First-principles data

Compound; Symmetry; Functional; Remark; Result; measured
NiPt2O6; P-31m; DFT-r2SCAN; -; "E_hull 114 meV/atom; cohesive energy (E_coh) 4.27 eV atom⁻¹; DOS at the Fermi level 0.50 per eV per atom; γ_bare 10.62 mJ/(mol K²); mass density 9.54 g/cm3; spin-orbit-corrected formation energy per atom -0.625 eV atom⁻¹"; -
PdCu9Au2; P4/mmm; DFT-r2SCAN; -; "E_hull 0.0 meV/atom; cohesive energy (E_coh) 3.90 eV atom⁻¹; DOS at the Fermi level 0.22 per eV per atom; γ_bare 6.1 mJ/(mol K²); mass density 11.6 g/cm3; spin-orbit-corrected formation energy per atom -0.075 eV atom⁻¹"; -
Nb4Ru5Al; P4/mmm; DFT-r2SCAN; -; "E_hull 90 meV/atom; cohesive energy (E_coh) 6.48 eV atom⁻¹; DOS at the Fermi level 0.68 per eV per atom; γ_bare 16.1 mJ/(mol K²); mass density 9.80 g/cm3"; -
Sc7Hf; Immm; DFT-r2SCAN; -; "E_hull 79 meV/atom; cohesive energy (E_coh) 4.24 eV atom⁻¹; DOS at the Fermi level 1.11 per eV per atom; γ_bare 21.04 mJ/(mol K²); mass density 4.22 g/cm3; spin-orbit-corrected formation energy per atom 0.077 eV atom⁻¹"; -
Y2ScAl3; P4/mmm; DFT-r2SCAN; -; "E_hull 41 meV/atom; cohesive energy (E_coh) 4.29 eV atom⁻¹; DOS at the Fermi level 0.40 per eV per atom; γ_bare 5.70 mJ/(mol K²); mass density 3.83 g/cm3"; -
LaSc2Al; P4/mmm; DFT-r2SCAN; -; "E_hull 81 meV/atom; cohesive energy (E_coh) 4.10 eV atom⁻¹; DOS at the Fermi level 0.73 per eV per atom; γ_bare 6.88 mJ/(mol K²); mass density 4.26 g/cm3"; -
LaP; P6_3/mmc; r2SCAN+rVV10; -; "E_hull 111 meV/atom; cohesive energy (E_coh) 5.60 eV atom⁻¹; DOS at the Fermi level 0.07 per eV per atom; γ_bare 0.32 mJ/(mol K²); mass density 5.17 g/cm3"; "LaP (Fm-3m): cohesive energy = 1050 kJ/mol (heats of formation), Sommerfeld coefficient = 0.8 mJ/(mol K²) (specific heat); LaP (cubic, Fm-3m): density = 5.18 g/cm³"
La6IrIn2; P-62m; DFT-r2SCAN; -; "E_hull 50 meV/atom; cohesive energy (E_coh) 4.48 eV atom⁻¹; DOS at the Fermi level 1.09 per eV per atom; γ_bare 23.13 mJ/(mol K²); mass density 7.21 g/cm3; spin-orbit-corrected formation energy per atom -0.534 eV atom⁻¹"; -
NdPuSbI2; P3m1; r2SCAN+rVV10; 4f levels left out; "E_hull 3 meV/atom; DOS at the Fermi level 0.50 per eV per atom; γ_bare 5.90 mJ/(mol K²); mass density 6.87 g/cm3; total moment (4f moments not included) 5.68 μB per formula unit"; -
TiCuSn; I4/mmm; DFT-r2SCAN; -; "E_hull 71 meV/atom; cohesive energy (E_coh) 4.12 eV atom⁻¹; DOS at the Fermi level 0.40 per eV per atom; γ_bare 2.82 mJ/(mol K²); mass density 7.39 g/cm3; spin-orbit-corrected formation energy per atom -0.175 eV atom⁻¹"; -
Sc4IrZn3; P4/mmm; DFT-r2SCAN; -; "E_hull 18 meV/atom; cohesive energy (E_coh) 4.05 eV atom⁻¹; DOS at the Fermi level 0.65 per eV per atom; γ_bare 12.24 mJ/(mol K²); mass density 6.58 g/cm3; spin-orbit-corrected formation energy per atom -0.588 eV atom⁻¹"; -
Ba2PdPt3In4; P-4m2; DFT-r2SCAN; -; "E_hull 0.0 meV/atom; cohesive energy (E_coh) 4.26 eV atom⁻¹; DOS at the Fermi level 0.56 per eV per atom; γ_bare 13.3 mJ/(mol K²); mass density 9.64 g/cm3; spin-orbit-corrected formation energy per atom -0.758 eV atom⁻¹"; -
hR24-WB3; R-3m; DFT-r2SCAN; -; "E_hull 0.0 meV/atom; cohesive energy (E_coh) 6.95 eV atom⁻¹; DOS at the Fermi level 0.09 per eV per atom; γ_bare 0.84 mJ/(mol K²); mass density 9.82 g/cm3; spin-orbit-corrected formation energy per atom -0.297 eV atom⁻¹"; -
AgPbMnBr6; P312; r2SCAN+U+rVV10; -; "E_hull 54 meV/atom; DOS at the Fermi level 0.56 per eV per atom; γ_bare 11.88 mJ/(mol K²); mass density 5.30 g/cm3; spin-orbit-corrected formation energy per atom -0.790 eV atom⁻¹"; -
BaSrHg4; P6/mmm; DFT-r2SCAN; -; "E_hull 0.0 meV/atom; cohesive energy (E_coh) 1.52 eV atom⁻¹; DOS at the Fermi level 0.73 per eV per atom; γ_bare 10.38 mJ/(mol K²); mass density 9.30 g/cm3; spin-orbit-corrected formation energy per atom -0.631 eV atom⁻¹"; -
Sr7CaCo4Fe4O24; R3m; r2SCAN+U; -; "E_hull 55 meV/atom; DOS at the Fermi level 0.13 per eV per atom; γ_bare 12.4 mJ/(mol K²); mass density 5.54 g/cm3"; -